DFT (r2SCAN) run on NiRhP6 (space group C2/m) finished: magnetisation = 0.022 T, spin polarisation at Fermi level = -5 %
r2SCAN+rVV10 run on Co(C2H8N2)(C2O4) (space group P-1) finished: percent change of axes for 1 percent of volume (a) = 0.42, percent change of axes for 1 percent of volume (b) = 0.12, percent change of axes for 1 percent of volume (c) = 0.22
r2SCAN+rVV10 run on Pt2Si(100) on Lu2SiO5(11-1) (remark: this method failed a lab check: work of separation) finished: work of separation = 1.14 J/m²
HSE06+BSE run on ScCsGeBr6 (space group P312), at 2 gigapascals finished: binding energy of the lowest direct exciton = 0.864 eV, energy of the lowest bright exciton = 2.618 eV, refractive index at 589 nm with excitons = 2.380
the relaxation of a second structure type (r2SCAN+rVV10) run on beta-AlNaO2 finished: calculated change of the functional's gap to the α-NaFeO2-type form = 1.32 eV, change of volume to the α-NaFeO2-type form = -23.4 %
DFT (r2SCAN) run on CaRhGe2 (space group Cmcm) finished: electrons per atom (filled shells, Rh 4d) = 8.5, band centre from the Fermi level (filled shells, Rh 4d) = -2.90 eV, electrons per atom (filled shells, Ge 4s) = 1.5, band centre from the Fermi level (filled shells, Ge 4s) = -9.02 eV, electrons per atom (filled shells, Ge 4p) = 3.0, band centre from the Fermi level (filled shells, Ge 4p) = -3.23 eV
DFT (r2SCAN) run on BaGa2Al4 (space group Cmmm) finished: width of hyperbolic range = 0.00 eV, mean interband ε2 from 800 to 2500 nm = 42
HSE12s run on Zr4NbC4 (space group I4/m), (001) surface, 4.7 Å film finished: density of states within about 0.2 eV of the Fermi level = 0.500 states/eV per atom
r2SCAN+rVV10 run on vertical W0.75Mo0.25Te2/MoTe2 heterostructure of monolayers finished: binding energy = 17.07 meV/Å², spacing = 3.901 Å, interface dipole = 0.011 eV
DFT (r2SCAN) run on IrBaNaH6 (space group F-43m) finished: mean on site force constant (Na) = 18 N/m, mean on site force constant (Ba) = 101 N/m, mean on site force constant (Ir) = 508 N/m, mean on site force constant (H) = 92 N/m
PET-MAD-S 1.6 (machine-learned potential) run on Ti5W3 (space group Cmmm) finished: formation energy = 0.0 eV/atom
r2SCAN+rVV10 shifted to the HSE06 gap run on AlBa3As3 (space group Pnma) finished: refractive index at 589 nm (along a) = 3.48, refractive index at 589 nm (along b) = 3.35, refractive index at 589 nm (along c) = 3.69